Computed values

Compound & Symmetry & Method & Result \\
\hline
Ba3Mg8Zn & R3m & r²SCAN & energy above hull 128 meV/atom; cohesive energy 1.75 eV/atom; states at Fermi level 0.76 per eV per atom; unenhanced Sommerfeld coefficient 21.4 mJ/(mol K²); density 2.97 g/cm³ \\
HfRhAu$_{2}$ & Pmmn, no. 59 & r²SCAN & energy above hull 10 meV/atom; cohesive energy 5.29 eV/atom; states at Fermi level 0.46 per eV per atom; unenhanced Sommerfeld coefficient 4.36 mJ/(mol K²); density 16.64 g/cm³; formation energy with spin-orbit coupling -0.650 eV/atom \\
Fe$_{3}$Pt & Fm$\bar{3}$m, no. 225 & r²SCAN & energy above hull 26 meV/atom; cohesive energy 5.10 eV/atom; states at Fermi level 0.58 per eV per atom; unenhanced Sommerfeld coefficient 5.44 mJ/(mol K²); density 11.59 g/cm³; formation energy with spin-orbit coupling -0.181 eV/atom \\
Mg3Ga4 & Immm & r²SCAN & energy above hull 74 meV/atom; cohesive energy 2.44 eV/atom; states at Fermi level 0.33 per eV per atom; unenhanced Sommerfeld coefficient 5.39 mJ/(mol K²); density 4.53 g/cm³ \\
Ni$_{12}$ZnAs$_{3}$ & P4/mmm, no. 123 & r²SCAN & energy above hull 38 meV/atom; cohesive energy 4.26 eV/atom; states at Fermi level 0.64 per eV per atom; unenhanced Sommerfeld coefficient 24.0 mJ/(mol K²); density 9.27 g/cm³ \\
PtAuZn2 & Pmm2 & r²SCAN & energy above hull 30 meV/atom; cohesive energy 3.41 eV/atom; states at Fermi level 0.25 per eV per atom; unenhanced Sommerfeld coefficient 2.40 mJ/(mol K²); density 14.61 g/cm³; formation energy with spin-orbit coupling -0.389 eV/atom \\
Hf2CuN & Cmcm & r²SCAN & energy above hull 44 meV/atom; cohesive energy 6.40 eV/atom; states at Fermi level 0.35 per eV per atom; unenhanced Sommerfeld coefficient 3.28 mJ/(mol K²); density 12.55 g/cm³; formation energy with spin-orbit coupling -1.045 eV/atom \\
Sc$_{5}$Rh$_{2}$PdIn$_{2}$ & P4/mbm, no. 127 & r²SCAN & energy above hull 111 meV/atom; cohesive energy 4.73 eV/atom; states at Fermi level 0.64 per eV per atom; unenhanced Sommerfeld coefficient 15.0 mJ/(mol K²); density 6.30 g/cm³ \\
Sb$_{2}$Se & Cmm2, no. 35 & r²SCAN+rVV10 & energy above hull 88 meV/atom; cohesive energy 2.84 eV/atom; states at Fermi level 0.35 per eV per atom; unenhanced Sommerfeld coefficient 2.46 mJ/(mol K²); density 6.33 g/cm³; formation energy with spin-orbit coupling -0.068 eV/atom \\
ScCo$_{2}$Ga$_{3}$ & Cmcm, no. 63 & r²SCAN & energy above hull 75 meV/atom; cohesive energy 4.01 eV/atom; states at Fermi level 0.48 per eV per atom; unenhanced Sommerfeld coefficient 6.78 mJ/(mol K²); density 7.05 g/cm³ \\
HfZrTiPd$_{4}$As$_{4}$ & Pm, no. 6 & r²SCAN & energy above hull 27 meV/atom; cohesive energy 4.88 eV/atom; states at Fermi level 0.13 per eV per atom; unenhanced Sommerfeld coefficient 3.4 mJ/(mol K²); density 8.89 g/cm³; formation energy with spin-orbit coupling -0.823 eV/atom \\
Ta2MnFe5B2 & P4/mbm & r²SCAN & energy above hull 149 meV/atom; cohesive energy 5.69 eV/atom; states at Fermi level 0.60 per eV per atom; unenhanced Sommerfeld coefficient 14.2 mJ/(mol K²); density 10.91 g/cm³; formation energy with spin-orbit coupling -0.212 eV/atom \\
Ce$_{5}$Sb$_{3}$ & P6$_{3}$/mcm, no. 193 & r²SCAN+rVV10 & energy above hull 33 meV/atom; cohesive energy 4.80 eV/atom; states at Fermi level 0.58 per eV per atom; unenhanced Sommerfeld coefficient 10.88 mJ/(mol K²); density 7.14 g/cm³; formation energy with spin-orbit coupling -1.036 eV/atom \\
Co$_{4}$NiPt & Pmmm, no. 47 & r²SCAN & energy above hull 84 meV/atom; cohesive energy 4.88 eV/atom; states at Fermi level 0.94 per eV per atom; unenhanced Sommerfeld coefficient 13.32 mJ/(mol K²); density 11.65 g/cm³; formation energy with spin-orbit coupling 0.000 eV/atom \\
ScZn3 & Fm-3m & r²SCAN & energy above hull 46 meV/atom; cohesive energy 2.42 eV/atom; states at Fermi level 0.29 per eV per atom; unenhanced Sommerfeld coefficient 2.68 mJ/(mol K²); density 6.40 g/cm³ \\
YZnAl & Ima2, no. 46 & r²SCAN & energy above hull 14 meV/atom; cohesive energy 3.57 eV/atom; states at Fermi level 0.45 per eV per atom; unenhanced Sommerfeld coefficient 3.18 mJ/(mol K²); density 4.90 g/cm³ \\
Sr$_{2}$NiAl$_{4}$Ge$_{2}$ & I4/mmm, no. 139 & r²SCAN & energy above hull 1 meV/atom; cohesive energy 3.93 eV/atom; states at Fermi level 0.19 per eV per atom; unenhanced Sommerfeld coefficient 4.14 mJ/(mol K²); density 4.37 g/cm³ \\
NiPt$_{14}$Sb & Cmmm, no. 65 & r²SCAN & energy above hull 34 meV/atom; cohesive energy 5.48 eV/atom; states at Fermi level 0.84 per eV per atom; unenhanced Sommerfeld coefficient 31.8 mJ/(mol K²); density 19.46 g/cm³; formation energy with spin-orbit coupling -0.037 eV/atom \\
Cu$_{3}$TiTe$_{2}$Se$_{2}$ & Cmm2, no. 35 & r²SCAN & energy above hull 18 meV/atom; cohesive energy 3.77 eV/atom; states at Fermi level 0.71 per eV per atom; unenhanced Sommerfeld coefficient 13.44 mJ/(mol K²); density 5.62 g/cm³; formation energy with spin-orbit coupling -0.518 eV/atom \\
YNi$_{4}$In$_{6}$ & I$\bar{4}$2m, no. 121 & r²SCAN & energy above hull 0.0 meV/atom; cohesive energy 3.72 eV/atom; states at Fermi level 0.28 per eV per atom; unenhanced Sommerfeld coefficient 7.3 mJ/(mol K²); density 8.04 g/cm³ \\
La2Pd3Al2 & Cmcm & r²SCAN & energy above hull 3 meV/atom; cohesive energy 4.79 eV/atom; states at Fermi level 0.52 per eV per atom; unenhanced Sommerfeld coefficient 8.54 mJ/(mol K²); density 7.22 g/cm³ \\
ScNiSi & Pnma, no. 62 & r²SCAN & energy above hull 0.0 meV/atom; cohesive energy 5.36 eV/atom; states at Fermi level 0.43 per eV per atom; unenhanced Sommerfeld coefficient 3.06 mJ/(mol K²); density 4.95 g/cm³ \\
NiIr4Ga5 & P4/mmm & r²SCAN & energy above hull 26 meV/atom; cohesive energy 5.15 eV/atom; states at Fermi level 0.35 per eV per atom; unenhanced Sommerfeld coefficient 8.3 mJ/(mol K²); density 14.49 g/cm³; formation energy with spin-orbit coupling -0.391 eV/atom \\
Ti$_{2}$Fe$_{3}$Si$_{4}$ & Cmce, no. 64 & r²SCAN & energy above hull 57 meV/atom; cohesive energy 5.15 eV/atom; states at Fermi level 0.44 per eV per atom; unenhanced Sommerfeld coefficient 9.27 mJ/(mol K²); density 5.52 g/cm³ \\